DFT results

Task: estimate the hybrid DFT (HSE06) result for Hg11Ga4P4Cl16 (No. 12).
Answer: calculated Eg^dir 3.01 eV, calculated band gap including spin-orbit coupling 2.79 eV and calculated direct gap Eg,dir with spin-orbit coupling included 3.08 eV

Task: estimate the r2SCAN+U result for CaCuGe2O6 (No. 15).
Answer: calculated Eg^dir 2.28 eV and calculated band gap including spin-orbit coupling 2.08 eV

Task: estimate the r2SCAN+rVV10 result for K4V2S7 (No. 12).
Answer: calculated Eg^dir 1.23 eV

Q: What does hybrid DFT (HSE06) give for KGaSb4 (No. 62)?
A: The calculated Eg^dir is 0.80 eV and the calculated band gap including spin-orbit coupling is 0.70 eV.